crystal  symmetry  experiment  method  result
KCa2Tl  Fm-3m  -  HSE06  calculated minimum direct band gap 0.73 eV
ScAsS  #129  -  PBE  mean atomic volume 18.4 Å3/atom
FeK2F5  #12  FeK2F5 (orthorhombic, Pn2_1a, Pna21): density 3.16 g/cm³ (measured density)  r2SCAN+U  crystallographic density D_x 3.19 g/cm3; energy above the lowest-energy combination of other phases -19 meV/atom
Ni4TeO8  #12  -  r2SCAN  net magnetization 0.15 μ_B/atom